{"formula": "TiSnTe", "sg": "P4/nmm", "xc": "GGA-PBEsol", "volume of the unit cell (6 atoms) [Å³]": 130.1, "volume per atom [Å³]": 21.69}
{"formula": "B2CS", "sg": "I-42d", "xc": "SevenNet-l3i5 (machine-learned potential)", "volume of the unit cell [Å³]": 144.0, "number of formula units Z": 4}